Computed values

Crystal; Space group; Functional; Remark; net magnetic moment [μB per formula unit]
kagome LuMn₆Sn₆; No. 191; DFT (PBE); other calculations of this phase find no net moment; 12.84
Li4CuFe3O8; R-3m; r2SCAN+U; -; 17.00
BaSrCu₂S₃; No. 160; r2SCAN meta-GGA; -; 0.00
Li₆Ge₂O₇; No. 15; r2SCAN meta-GGA; -; 0.00
BaMg₃SnBiF; No. 129; r2SCAN meta-GGA; -; 0.00
NaLa(O₂)₂; No. 141; r2SCAN meta-GGA; -; 0.00
BaMnSn₂; No. 139; RPBE; -; 0.00
CaCuF₆; No. 148; GAM; another spin order may be lower; 1.00
FeRhO₄; No. 109; r2SCAN meta-GGA; -; 0.81
KVTe2; R3m; r2SCAN meta-GGA; another spin order may be lower; 2.02
Sr₂HfRuO₆; No. 87; r2SCAN meta-GGA; -; 2.0
indium orthotantalate; No. 63; r2SCAN meta-GGA; -; 0.00
(SBr₂)(POBr₃); No. 2; r2SCAN+D4; -; 0.00
Sr₄GeTe₂; No. 55; r2SCAN+rVV10; -; 0.00
TiCo₅; No. 65; r2SCAN meta-GGA; -; 6.88
CaBeSi; No. 194; r2SCAN meta-GGA; -; 0.00